formula; symmetry; system; method; remark; result
MgTiN2; R-3m; +1% biaxial strain in the (0001) plane; PET-OMAD-S (machine-learned potential); -; "strain energy Es 3.110 meV per atom; average of the two in-plane principal stresses (tension taken as positive) 5.073 GPa"
(100)-oriented Sc3RuZn2 surface; P4/mmm; terminated by half a plane of Sc, with RuZn2 beneath; r²SCAN; -; outward shift δz of outer Sc atoms with respect to mid-slab -0.16 Å
Y3Pt3Al8; C2/m; -; r²SCAN; -; ρλ along the worst axis 39.3 ×10⁻¹⁶ Ω m²
(010)-oriented Sb2TeSe2 surface; P2_1/c; -; r2SCAN+rVV10; -; surface formation energy 0.20 J/m²
Y2Sc2AlN5; Immm; -; GGA-PBEsol; -; volume per atom 12.1 Å³ per atom
Zr4Ru2In5; P2/m; -; r²SCAN; -; "nearest-neighbour Zr–Ru distance 2.64 Å; nearest-neighbour Ru–In distance 2.84 Å; shortest In–In distance 2.99 Å"
Ti7Cd3C4; R-3m; -; r²SCAN; the magnetic order is undecided; "maximum local moment m_max 1.24 μ_B; saturation magnetic polarisation Js 0.00 T; Fermi-level spin polarization magnitude 0.00 %; FM stabilisation energy against the most favourable competing order -1 meV per magnetic atom"
Y6SeO12; R-3; O vacancy, site 18f at 0.04 0.18 0.89; r2SCAN with HSE06 band edges; further charges may be stable; "no. of unpaired electrons for defect charge +2 0.00; no. of unpaired electrons for defect charge +1 1; no. of unpaired electrons for defect charge 0 0.00"
perovskite RbPdF3; -; -; r²SCAN; -; formation enthalpy -2.14 eV/atom
(331)-oriented cubic indium germanate surface; -; -; r²SCAN; may be polar; surface formation energy 1.61 J/m²
HfPd9Sn2; P4/mmm; -; r²SCAN; -; "nearest-neighbour Hf–Pd distance 2.80 Å; shortest Pd–Pd distance 2.80 Å; nearest-neighbour Pd–Sn distance 2.83 Å"
Ca6NiSb2; P-62m; (10-10) surface, 14.2 Å film; DFT-LDA; -; electronic density of states near the Fermi level (within about 0.2 eV) 0.588 states/eV per atom
ZnSnO3; P4/mbm; -; GGA-PBEsol; without LO-TO splitting; highest-frequency Γ mode without LO–TO splitting 901 cm⁻¹
CuHP2O6; C2/c; -; r2SCAN+rVV10; -; "effective mass of electrons in the layer plane 0.74 m0; density of states effective mass for electrons 0.85 m0; effective density of states at the conduction band edge at 300 K 2e+19 cm⁻³; energy of the next conduction band above the lowest one 2.20 eV; hole mass 8.3 m0; in-plane effective mass of holes 7.8 m0"
La5AlGe2; I4/mcm; -; r²SCAN; -; formation enthalpy -0.65 eV/atom
PdCu3Au2; Cmmm; -; r²SCAN; -; bandgap calculated with spin–orbit coupling (SOC) 0.00 eV
AgCuZnF6; P-31c; -; r²SCAN; -; cV(298 K) 0.559 J g⁻¹ K⁻¹
Ca2CuP; Amm2; -; r²SCAN; -; formation enthalpy -0.77 eV/atom
3C-SiC; F-43m; Sr on Si's site; r2SCAN with HSE06 band edges; -; "no. of unpaired electrons for defect charge +2 4; no. of unpaired electrons for defect charge +1 3; no. of unpaired electrons for defect charge 0 2; no. of unpaired electrons for defect charge -1 1"
CoV3(PO4)6; P1; -; r2SCAN+U; -; "opposite-spin valence band edge below the VBM 0.05 eV; opposite-spin conduction band edge above the CBM 0.01 eV"
NbV2S6; C2/m; -; r2SCAN+SOC; -; spin contribution to the magnetization 0.18 T
Ca4FeN4; Ibca; -; r2SCAN shifted to the HSE06 gap; -; "refractive index extrapolated to infinite wavelength 2.65; high-frequency dielectric constant 7.04; refractive index n (λ = 589 nm) 3.31; double refraction at long wavelengths 0.164; birefringence Δn at 589 nm 0.179; direct optical absorption onset E_onset at 1 μm⁻¹ 1.92 eV"
Ag4Zn8Al; Pmm2; -; r²SCAN; -; "Ag 4d PDOS per atom integrated over occupied states 9.8; Ag 4d-band center vs. EF (occupied states) -5.49 eV; Zn 3d PDOS per atom integrated over occupied states 10; Zn 3d-band center vs. EF (occupied states) -7.83 eV; Al 3p PDOS per atom integrated over occupied states 2.8; Al 3p-band center vs. EF (occupied states) -3.51 eV"
PaO2; Fm-3m; -; r²SCAN; -; "root mean square electron velocity on the Fermi surface 0.28 ×10⁶ m/s; ħω_ln 35 meV; coupling-weighted RMS phonon energy 41 meV; product λ⟨ω²⟩ of electron-phonon coupling strength and mean-square phonon energy 630 meV²; median phonon energy weighted by α²F(ω)/ω 44 meV; phonon cutoff energy 64 meV"